First-principles data

Within HSE06, RbKH2Br4 [I422, No. 97] is found to have a calculated energy gap of 5.73 eV.
the aluminum chromium oxide AlCrO4 [Cmmm, No. 65] was studied in HSE06, where its calculated energy gap equals 0.69 eV.
Within HSE06, the calcium gold antimonide CaAuSb [P63mc, No. 186] is found to have a calculated energy gap of 0.00 eV.
Within HSE06, K2MgSnSe4 [I-42m] is found to have a calculated energy gap of 2.94 eV.
the strontium lanthanum indium selenide Sr2LaInSe5 [Cmc21, No. 36] was studied in HSE06, where its calculated energy gap equals 2.14 eV.
Sc2Te3 [R-3] was studied in HSE06, where its calculated energy gap equals 0.90 eV.
Within r2SCAN+rVV10, the calcium silver bromide CaAg4Br8 [R-3m, No. 166] is found to have a calculated energy gap of 0.00 eV.
MgZnTeSe [R3m, No. 160] was studied in r2SCAN+rVV10, where its calculated energy gap equals 2.17 eV.
Within r2SCAN+rVV10, tetragonal CsAuI3 perovskite is found to have a calculated energy gap of 0.54 eV. In the lab, it shows an optical gap of 1.31 eV (distorted perovskite, optical reflectivity).
Within HSE06, HfZrO4 [P21/c] is found to have a calculated energy gap of 5.35 eV.
Within HSE06, YCd4O(BO3)3 [Cm, No. 8] is found to have a calculated energy gap of 3.74 eV.
the copper rhodium telluride CuRh2Te4 [Fd-3m, No. 227] was studied in HSE06, where its calculated energy gap equals 0.00 eV.
Within HSE06, Co5CrO12 [P-1] is found to have a calculated energy gap of 2.16 eV.
Ag2BeSiO4 [Pca21, No. 29] was studied in HSE06, where its calculated energy gap equals 2.32 eV.
Within SCAN+rVV10, Lu2InSi2 [Immm] is found to have a calculated energy gap of 0.00 eV.
TeO2 [P212121, No. 19] was studied in B1WC, where its calculated energy gap equals 4.20 eV. Measurements on TeO2 (amorphous) find an optical gap of 3.79 eV (bulk glass).
In3P2Sb [I4/mmm, No. 139] was studied in HSE06, where its calculated energy gap equals 0.00 eV.
Within HSE12s, the (10-10) surface plane of cesium potassium sodium phosphide CsKNaP [P-3m1, No. 164] (4.5 Å slab) is found to have a calculated energy gap of 0.19 eV.
Within HSE06, the sodium lead scandium oxide NaPb2ScO6 [R3, No. 146] is found to have a calculated energy gap of 2.01 eV.
NiHfON [P21/m, No. 11] was studied in HSE06, where its calculated energy gap equals 0.83 eV.
the cesium cadmium arsenide CsCdAs [C2/m, No. 12] was studied in HSE06, where its calculated energy gap equals 1.21 eV.
Within HSE06, Ba2PaPuO6 [P21/c] is found to have a calculated energy gap of 2.75 eV.
La2PN [P2/c, No. 13] was studied in HSE06, where its calculated energy gap equals 0.86 eV.
Within r2SCAN, the barium magnesium rhenium oxide Ba2MgReO6 [Fm-3m, No. 225] is found to have a calculated energy gap of 0.00 eV.